Calculated properties

Task: estimate the r²SCAN+rVV10 and HSE06 result for C5H11CoNO7S (P21) (remark: signs depend on the cell's orientation).
Answer: piezoelectric coefficient e34 0.05 C/m2 and piezoelectric coefficient e36 -0.04 C/m2